- AgMg2InSe4 [Cm, monoclinic]: r²SCAN with the gap of HSE06, with independent particles largest principal refractive index at 1310 nm 2.46